| Crystal | Space group | Method | Remark | Pugh ratio (K/G) | Longitudinal elastic wave velocity (vl) [km/s] | Shear sound velocity [km/s] | Average elastic wave velocity vm [km/s] | Debye temperature (ΘD) [K] | Minimum lattice thermal conductivity κ_min [W/m·K] |
|---|---|---|---|---|---|---|---|---|---|
| C15H12BrFN2O4 | P1 | r2SCAN+rVV10 | - | 2.26 | 3.38 | 1.78 | 1.99 | 274 | 0.83 |
| RhCuAuIn | Pmmm | r²SCAN | metallic, and in good metals electrons carry most of the heat | 2.57 | 4.39 | 2.22 | 2.49 | 297 | 0.79 |